compound & space group & method & result \\
\hline
Al$_2$Te$_3$ & P6$_1$ & PET-OMAD-S+D3(BJ) (machine-learned potential) & conventional cell volume (30 atoms) 865.4 Å³ \\
CuPtLaCa & P3m1 & r2SCAN+SOC & volume of the conventional unit cell 100.5 Å³; number of formula units Z 1 \\
Au$_2$Cu$_3$ & C2/m & r2SCAN & unit cell volume 140.4 Å³; number of formula units Z 2 \\
GaMnTi & I4mm & r2SCAN & conventional cell volume 81.21 Å³; number of atoms in the cell 6 \\
Ga$_6$InSb$_7$ & R3m & r2SCAN & cell volume V (hexagonal axes, Z = 3) 1251 Å³ \\
TlO$_4$I & F$\bar{4}$3m & r2SCAN & unit cell volume (24 atoms) 553.2 Å³ \\
Cu$_2$Pd$_4$Ca & I4/mmm & r2SCAN & cell volume 221.5 Å³; number of formula units Z 2 \\
hexagonal CsIrS₂ & No. 194 & HSE06 & unit cell volume (8 atoms) 176.9 Å³ \\
HfO(SO4) & C2/c & r2SCAN & unit-cell volume 756.0 Å³; number of formula units Z 8; volume per atom 13.50 Å³ \\
δ-CsPbI3 & Pnma & optB88-vdW & volume of the conventional unit cell (Z = 4) 900.0 Å³ \\
MgCd$_2$S$_3$ & P6$_3$mc & PBEsol & unit cell volume (12 atoms) 287.9 Å³ \\
NaCl-type LaN & - & r2SCANh & unit-cell volume (8 atoms) 148.9 Å³ \\